Computed values

[DFT (r2SCAN)] cubic Mo2W (Fd-3m, No. 227): cell volume V (Z = 8) = 387.0 Å³
[DFT-PBEsol] CuPt-type Ga2AsSb: cell volume V (hexagonal axes) = 307.4 Å³, number of formula units Z = 3, volume per atom = 25.62 Å³
[DFT (r2SCAN)] trigonal MoSc15C8 (P3m1, No. 156): cell volume V = 419.8 Å³, number of formula units Z = 1
[DFT-PBEsol] orthorhombic Mn2ScS3 (Immm, No. 71): cell volume V (Z = 2) = 197.7 Å³, volume per atom = 16.48 Å³
[DFT (r2SCAN)] rhombohedral MoBa2Li2O6 (R-3m, No. 166): cell volume V (hexagonal axes) = 439.2 Å³, number of formula units Z = 3, volume per atom = 13.31 Å³
[DFT-PBEsol] cubic FeRbCs2F6 (Fm-3m, No. 225): cell volume V (Z = 4) = 775.4 Å³
[DFT-PBEsol] monoclinic Al2GaIn5Sb8 (Cm, No. 8): cell volume V = 806.7 Å³, number of formula units Z = 2
[DFT (r2SCAN)] triclinic CaTh4As6O24 (P1, No. 1): cell volume V (Z = 1) = 527.5 Å³, volume per atom = 15.07 Å³
[revTPSS] rhombohedral PtLiF6 (R-3, No. 148): cell volume V (hexagonal axes) = 305.6 Å³, number of formula units Z = 3
[DFT (r2SCAN)] monoclinic cuprous selenide (Cu2Se) (P2_1/c, No. 14): cell volume V (Z = 4) = 206.3 Å³
[PET-OMAD-S (machine-learned potential)] Zr3Ga2 (P4/mbm): cell volume V (Z = 2) = 193.9 Å³
[DFT-PBEsol] hexagonal InZr4B2S (P-6m2, No. 187): cell volume V (8 atoms) = 140.8 Å³, volume per atom = 17.60 Å³
[HSE06+D3] rhombohedral Ge2SbSe2 (R3m, No. 160): cell volume V (hexagonal axes, 30 atoms) = 743.1 Å³, volume per atom = 24.77 Å³
[MACE-MPA-0 (machine-learned potential)] tetragonal Cu4NiPt5 (P4/mmm, No. 123): cell volume V (Z = 1) = 137.6 Å³, volume per atom = 13.76 Å³
[DFT (r2SCAN)] orthorhombic ZnY4S2 (Cmcm, No. 63): cell volume V = 676.8 Å³, number of atoms in the cell = 28
[DFT (r2SCAN)] Mg3MnNi2 (Fd-3m): cell volume V = 1504 Å³, number of atoms in the cell = 96, volume per atom = 15.67 Å³